Calculated properties

antifluorite Na2S in Fm-3m; r2SCANh; conventional cell volume 275.9 Å³; number of formula units Z 4